First-principles data

rhombohedral ZnAl4As4S (space group R3m, No. 160); GAM; conventional cell volume (hexagonal axes, Z = 3): 703.1 Å³